Computed values

β-MnB, double counting: fixed, bands: r2scan, kelvin: 600
functional: r2SCAN+DMFT at 600 K with a fixed double counting, paramagnetic
paramagnet's gap by DMFT: 0.0 eV
expt.: MnB (Pnma): band gap = 0 eV (a metal, no gap)

Fe2Rh3Si in P-3m1, double counting: fixed, bands: r2scan, kelvin: 600
functional: r2SCAN+DMFT at 600 K with a fixed double counting, paramagnetic
paramagnet's gap by DMFT: 0.0 eV
paramagnet's largest lasting local moment along one axis by DMFT: 2.81 μB
largest instantaneous local moment along one axis by DMFT: 2.97 μB

LaFe4Al8 in P1, j: 0.79, double counting: fixed, kelvin: 600
functional: PBEsol+DMFT at 600 K with J = 0.79 eV and a fixed double counting, paramagnetic
paramagnet's gap by DMFT: 0.0 eV
paramagnet's largest lasting local moment along one axis by DMFT: 1.90 μB
largest instantaneous local moment along one axis by DMFT: 2.40 μB

α-Co3Sn2
functional: r2SCAN+DMFT at 600 K with a fixed double counting, paramagnetic
paramagnet's gap by DMFT: 0.0 eV
lasting local moment by DMFT: 0.44 μB

NbV3Mn6 in P4/mmm, double counting: fixed, bands: r2scan, kelvin: 600
functional: r2SCAN+DMFT at 600 K with a fixed double counting, paramagnetic
paramagnet's gap by DMFT: 0.0 eV
paramagnet's largest lasting local moment along one axis by DMFT: 0.77 μB
largest instantaneous local moment along one axis by DMFT: 2.17 μB

LiY4Co3C4 in Fmmm, double counting: fixed, bands: r2scan, kelvin: 600
functional: r2SCAN+DMFT at 600 K with a fixed double counting, paramagnetic
paramagnet's gap by DMFT: 0.0 eV
paramagnet's largest lasting local moment along one axis by DMFT: 0.82 μB
largest instantaneous local moment along one axis by DMFT: 1.59 μB

Cr5CoGa3 in I4mm, double counting: fixed, bands: pbesol, kelvin: 600
functional: PBEsol+DMFT at 600 K with a fixed double counting, paramagnetic
paramagnet's gap by DMFT: 0.0 eV
mass enhancement by DMFT: 2.48
electronic heat capacity coefficient γ by DMFT, per formula unit: 81.3 mJ/(mol K²)
lasting local moment by DMFT: 1.73 μB
instantaneous local moment by DMFT: 2.68 μB

La3Co4Ni11 in Cmmm, double counting: fixed, bands: pbesol, kelvin: 600
functional: PBEsol+DMFT at 600 K with a fixed double counting, paramagnetic
paramagnet's gap by DMFT: 0.0 eV
mass enhancement by DMFT: 2.11
electronic heat capacity coefficient γ by DMFT, per formula unit: 191.0 mJ/(mol K²)
paramagnet's largest lasting local moment along one axis by DMFT: 0.91 μB
largest instantaneous local moment along one axis by DMFT: 1.63 μB

Y7Co5Ni12 in P-3m1, double counting: fixed, bands: pbesol, kelvin: 600
functional: PBEsol+DMFT at 600 K with a fixed double counting, paramagnetic
paramagnet's gap by DMFT: 0.0 eV
mass enhancement by DMFT: 1.76
electronic heat capacity coefficient γ by DMFT, per formula unit: 148.4 mJ/(mol K²)
paramagnet's largest lasting local moment along one axis by DMFT: 0.90 μB
largest instantaneous local moment along one axis by DMFT: 1.59 μB

V3MnC2 in Pc, double counting: fixed, bands: r2scan, kelvin: 600
functional: r2SCAN+DMFT at 600 K with a fixed double counting, paramagnetic
paramagnet's gap by DMFT: 0.0 eV
mass enhancement by DMFT: 1.47
electronic heat capacity coefficient γ by DMFT, per formula unit: 14.8 mJ/(mol K²)
lasting local moment by DMFT: 0.67 μB
instantaneous local moment by DMFT: 2.11 μB

ordered FeGe0.75Si0.25 in R3, double counting: fixed, bands: pbesol, kelvin: 600
functional: PBEsol+DMFT at 600 K with a fixed double counting, paramagnetic
paramagnet's gap by DMFT: 0.0 eV
paramagnet's largest lasting local moment along one axis by DMFT: 0.67 μB
largest instantaneous local moment along one axis by DMFT: 1.80 μB

Nb6Mn6BeSi4B in P-62m, double counting: fixed, bands: pbesol, kelvin: 600
functional: PBEsol+DMFT at 600 K with a fixed double counting, paramagnetic
paramagnet's gap by DMFT: 0.0 eV
mass enhancement by DMFT: 2.15
electronic heat capacity coefficient γ by DMFT, per formula unit: 40.6 mJ/(mol K²)
paramagnet's largest lasting local moment along one axis by DMFT: 1.07 μB
largest instantaneous local moment along one axis by DMFT: 2.31 μB

Ti3CN2 in P-3m1, double counting: following, bands: pbesol, kelvin: 600
functional: PBEsol+DMFT at 600 K, paramagnetic
paramagnet's gap by DMFT: 0.0 eV
mass enhancement by DMFT: 1.16
electronic heat capacity coefficient γ by DMFT, per formula unit: 6.2 mJ/(mol K²)
lasting local moment by DMFT: 0.10 μB
instantaneous local moment by DMFT: 1.46 μB

Fe6GeB2 in Immm
functional: r2SCAN+DMFT at 600 K with a fixed double counting, paramagnetic
paramagnet's gap by DMFT: 0.0 eV
largest instantaneous local moment along one axis by DMFT: 2.08 μB
paramagnet's largest lasting local moment along one axis by DMFT: 1.20 μB

hexagonal CrSi2
functional: PBEsol+DMFT at 600 K with a fixed double counting, paramagnetic
paramagnet's gap by DMFT: 0.3 eV
instantaneous local moment by DMFT: 1.82 μB
lasting local moment by DMFT: 0.07 μB
expt.: band gap = 0.35 eV (C40 hexagonal, indirect)

Fe5Co6Al in Immm
functional: PBEsol+DMFT at 600 K with a fixed double counting, paramagnetic
paramagnet's gap by DMFT: 0.0 eV
largest instantaneous local moment along one axis by DMFT: 2.72 μB
paramagnet's largest lasting local moment along one axis by DMFT: 2.48 μB

LiCo2O4 in C2/c, j: 0.3, double counting: following, bands: pbesol, kelvin: 600
functional: PBEsol+DMFT at 600 K with J = 0.3 eV, paramagnetic
remark: probably too wide
paramagnet's gap by DMFT: 0.6 eV

Ti2MnFe3 in R-3m, double counting: fixed, bands: pbesol, kelvin: 600
functional: PBEsol+DMFT at 600 K with a fixed double counting, paramagnetic
paramagnet's gap by DMFT: 0.0 eV
mass enhancement by DMFT: 2.02
electronic heat capacity coefficient γ by DMFT, per formula unit: 42.3 mJ/(mol K²)
paramagnet's largest lasting local moment along one axis by DMFT: 1.20 μB
largest instantaneous local moment along one axis by DMFT: 2.39 μB